Simulation summary

At the PET-OMat-S+D3(BJ) (machine-learned potential) level, rhombohedral Cd₇Se₅Te₂ [R3m] shows a cell volume (hexagonal axes, Z = 3) of 1274 Å³.

According to HSE06+D3, rocksalt silver iodide has a cell volume (Z = 4) of 216.6 Å³.